Compound & Space group & System & Functional & Remark & Result \\
\hline
(001) LaAsO$_3$ surface & P2$_1$/m & terminated by O over As, from the bulk band edges & DFT (r2SCAN) & - & surface electron affinity (EA) 2.26 eV \\
V3GeC & Cmcm & (010) surface, ending in half a plane of Ge over Ge and, on the other side, ending in half a plane of Ge over 2 V & DFT (r2SCAN) & - & surface energy γ̄ (mean of top and bottom surfaces) 2.37 J m⁻²; isotropic part of the mean tensile surface stress 2.7 N/m \\
Y$_6$Sn$_2$ON & Fm-3m & - & DFT (r2SCAN) & - & PDOS(E$_F$) of yttrium 4d orbitals per eV per atom of Y 0.89; PDOS(E$_F$) of tin 5s orbitals per eV per atom of Sn 0.025; PDOS(E$_F$) of tin 5p orbitals per eV per atom of Sn 0.21; PDOS(E$_F$) of oxygen 2p orbitals per eV per atom of O 0.080; PDOS(E$_F$) of nitrogen 2p orbitals per eV per atom of N 0.13 \\
YCuP$_2$ & I-4m2 & - & DFT (PBEsol) & - & DOS within ~0.2 eV of E$_F$ 0.275 states/eV per atom; G$_H$ 68.21 GPa; Young's modulus (Voigt–Reuss–Hill average) 169.7 GPa; C11 200.4 GPa; C12 81.24 GPa; C13 65.30 GPa \\
C$_{12}$H$_8$Br$_2$CoN$_4$ & Pnnm & - & r2SCAN+rVV10 & - & site-resolved magnetic moment (Co) 2.51 μB; site-resolved magnetic moment (Br) 0.10 μB \\
Ta$_6$NbCo$_6$ & R-3m & - & DFT (r2SCAN) & - & Ta 5d orbital occupancy per atom 4.1; band center ε_5d − E$_F$ of occupied Ta states -2.44 eV; Nb 4d orbital occupancy per atom 4.5; band center ε_4d − E$_F$ of occupied Nb states -2.81 eV; Co 3d orbital occupancy per atom 7.8; band center ε_3d − E$_F$ of occupied Co states -2.21 eV \\
ordered AlAs$_{0.2}$Sb$_{0.8}$ & Imm2 & at 0.5 GPa & DD-r2SCANH & - & calculated lowest direct band-gap energy E$_{dir}$ 1.631 eV \\
CoPt3O6 & Cmmm & - & DFT (r2SCAN) & - & phonon mean free path at 50% cumulative lattice thermal conductivity at 300 K (BTE, r2SCAN) 90.1 nm; 4-phonon to total scattering rate ratio for heat-carrying modes (phonon BTE, r2SCAN, 300 K) 9.5 % \\
NaBaPdH$_3$ & P6$_3$/mmc & - & DFT (r2SCAN) & - & sodium phonon band centre 156 1/cm; barium phonon band centre 81 1/cm; palladium phonon band centre 81 1/cm; hydrogen phonon band centre 773 1/cm \\
TiNbWAl & P4mm & - & DFT (r2SCAN) & - & formation energy -0.25 eV atom⁻¹ \\
W$_3$MnIr$_4$ & I4/mmm & - & DFT (r2SCAN) & - & Drude plasma frequency 4.26 eV; r.m.s. Fermi speed 4.64 ×10⁵ m/s; product of electrical resistivity ρ and carrier mean free path λ 14.5 ×10⁻¹⁶ Ω m²; lowest plasma frequency ω$_p$ 3.30 eV; maximum plasma energy ħω_p 4.66 eV; best-axis ρλ 12.2 ×10⁻¹⁶ Ω m² \\
Pnnm InS(100) on Pa-3 SrN2O6(110) & - & - & r2SCAN+rVV10 & - & W$_{sep}$ 0.394 J m⁻²; shortest nearest-neighbour distance across the interface 2.31 Å; potential step due to the interface dipole 1.11 eV \\
(10-14) ordered Mg$_{0.5}$Hg$_{0.5}$Te surface & R3m & terminated by half a plane of MgHg over 2 Te, from the bulk band edges & hybrid DFT (HSE06) & - & surface ionization energy 5.96 eV \\
Pt$_7$Co & I4/mmm & - & DFT (PBEsol) & not the ground state & volume 14.6 Å³/atom \\
(100) CsLi$_2$Sb surface & Pmmn & 19.1 Å thick film & r2SCAN+SOC & - & surface electron affinity (EA) 2.09 eV \\
Ba$_3$SrCa$_2$Te$_6$ & C2/m & p-type conduction & HSE06 + SOC & - & thermopower S with 1e+18 carriers/cm³ at 600 K 550 μV K⁻¹; thermopower S with 1e+19 carriers/cm³ at 600 K 354 μV K⁻¹; thermopower S with 1e+20 carriers/cm³ at 600 K 173 μV K⁻¹; thermopower S with 1e+21 carriers/cm³ at 600 K 50 μV K⁻¹ \\
AgHgAt$_2$ & P-1 & - & r2SCAN+rVV10 & - & energy above hull (E$_{hull}$) 4 meV per atom; ρ 8.47 g cm⁻³; DFT+SOC formation energy -0.105 eV atom⁻¹ \\
RhPt4Cu3 & I4/mmm & - & DFT (r2SCAN) & - & main component V$_{zz}$ of the EFG tensor at Rh 2.54 ×10²¹ V/m²; EFG asymmetry parameter η at the Rh site 0.00 \\
FeNiPd4 & Cmmm & - & DFT (r2SCAN) & - & nearest-neighbour bond length d(Fe–Pd) 2.59 Å; nearest-neighbour bond length d(Ni–Pd) 2.59 Å \\
Dy$_7$As$_3$Se$_6$ & P-31m & - & DFT (r2SCAN) & 4f moments left out & magnetic moment per atom 0.00 μB per atom \\
ScNiRuSi2 & I-4m2 & - & DFT (r2SCAN) & - & Im ε$_{inter}$ at ħω = 3 eV 11; Im ε$_{inter}$ at ħω = 5 eV 8.2 \\
AgF$_2$H & R-3m & under biaxial strain of +2% in the (0001) plane & DFT (PBEsol) & - & conduction-band effective mass 0.55 m₀ \\
Hf2Al & I4/mcm & - & RPBE & - & DFT (RPBE) adsorption energy for O* -2.956 eV \\
(102) Bi$_2$Cu$_2$O$_2$TeSe surface & P4mm & terminated by O over Cu and Te, from the bulk band edges & DFT (r2SCAN) & - & surface electron affinity (EA) 4.19 eV \\